DFT results

Within DFT (r2SCAN), Ca1 La2 Sc1 [P4/mmm, tetragonal] is found to have a Bader partial charge averaged over La sites of 0.07 e and a Bader partial charge averaged over Sc sites of -0.79 e. Ba3 Fe2 O9 Ti1 [P-3m1, trigonal] was studied in r²SCAN+U, where its Bader partial charge averaged over Ba sites equals 1.60 e, its Bader partial charge averaged over Fe sites equals 1.94 e, its Bader partial charge averaged over Ti sites equals 2.31 e and its Bader partial charge averaged over O sites equals -1.22 e.